Calculated properties

crystal  space group  theory  remark  result
α′-FeCo  -  TM  -  volume of the conventional unit cell 22.26 Å³; number of atoms in the cell 2
B2 ZrCo  Pm-3m  DFT (PBEsol)  not the ground state  cell volume (2 atoms) 30.93 Å³; volume per atom 15.46 Å³
tetragonal Ta<sub>2</sub>HfN  P4/nmm  DFT (PBEsol)  -  unit cell volume (Z = 2) 118.6 Å³
cubic In  Pm-3m  SCAN  -  volume of the conventional unit cell 27.62 Å³; number of atoms in the cell 1
orthorhombic Ru<sub>3</sub>Pd<sub>5</sub>Cr  Imm2  MACE-MPA-0 (machine-learned potential)  -  unit cell volume 261.3 Å³; number of formula units Z 2
tetragonal TiHfO<sub>4</sub>  I-4m2  DFT (PBE)  -  unit-cell volume 153.5 Å³; number of atoms in the cell 12
hexagonal BiLi<sub>7</sub>Se<sub>2</sub>  P6<sub>3</sub>/mmc  r2SCAN meta-GGA  -  conventional cell volume (Z = 2) 388.8 Å³; volume per atom 19.44 Å³
trigonal Ga<sub>6</sub>NAs<sub>5</sub>  P3m1  DFT (PBEsol)  -  cell volume V (12 atoms) 249.1 Å³; volume per atom 20.76 Å³